Calculated properties

Si4Ge2SnC (Cm) by DFT (LDA) → unit cell volume 306.9 Å³, number of formula units Z 2, volume per atom 19.18 Å³
HfTaIr$_{6}$ (Fm$\bar{3}$m) by TM → unit cell volume 476.4 Å³, number of atoms in the cell 32, volume per atom 14.89 Å³
LiAgInF$_{5}$ (C2/c) by r2SCAN+rVV10 → unit cell volume 441.9 Å³, number of atoms in the cell 32
beta-HfB$_{2}$O$_{5}$ by revPBE → unit cell volume 283.2 Å³, number of atoms in the cell 32, volume per atom 8.850 Å³